crystal	method	shortest interatomic distance across the interface [angstrom]	interface dipole potential step ΔV [eV]
hexagonal NbN(10-10)/InSe(0001) (P-6m2) interface	r2SCAN+rVV10	3.24	0.05